beta-Ag8SnSe6 / optB86b-vdW (remark: it relaxed far from the starting structure) / unit cell volume 684.9 Å³ / number of formula units Z 2
VSe (space group P63/mmc) / DFT-PBE (remark: not the ground state) / unit cell volume (4 atoms) 71.20 Å³
SrYGaTe4 (space group Pnma) / DFT-r2SCAN / unit cell volume (Z = 4) 1061 Å³
Cs2KLiBr4 (space group I-42m) / r²SCAN+rVV10 / unit cell volume 561.9 Å³ / number of atoms in the cell 16
LaPtSb (space group P63mc) / r²SCAN+rVV10 / unit cell volume 150.7 Å³ / number of formula units Z 2 / volume per atom 25.11 Å³
InTiSbO6 (space group P-31c) / DFT-r2SCAN / unit cell volume (18 atoms) 210.2 Å³
CdZnTe2 (space group R3m) / DFT-PBEsol / unit cell volume (hexagonal axes, 12 atoms) 372.6 Å³ / volume per atom 31.05 Å³
InN / LAK / unit cell volume 64.71 Å³ / number of atoms in the cell 4 / volume per atom 16.18 Å³
HAlO2 (space group Cmc21) / SevenNet-0+D3(BJ) (machine-learned potential) / unit cell volume 126.8 Å³ / number of formula units Z 4
Ag2Cd (space group I4/mmm) / PET-OMAD-S (machine-learned potential) / unit cell volume 105.7 Å³ / number of formula units Z 2
LuZr2Pt2 (space group P42/mnm) / DFT-r2SCAN / unit cell volume 408.4 Å³ / number of formula units Z 4
Zr6CuAuAl4 (space group I4/mmm) / DFT-PBEsol / unit cell volume (Z = 2) 441.4 Å³
TeSeO6 (space group R-3) / DFT-PBEsol / unit cell volume (hexagonal axes) 254.4 Å³ / number of formula units Z 3
NdTeCl (space group P4/nmm) / PET-OMat-S (machine-learned potential) / unit cell volume 165.1 Å³ / number of atoms in the cell 6 / volume per atom 27.52 Å³
CdCu2O3 (space group Pmmn) / MACE-MPA-0 (machine-learned potential) / unit cell volume 151.9 Å³ / number of formula units Z 2
ZrTaVO7 (space group P2/c) / r²SCAN+rVV10 / unit cell volume 276.4 Å³ / number of atoms in the cell 20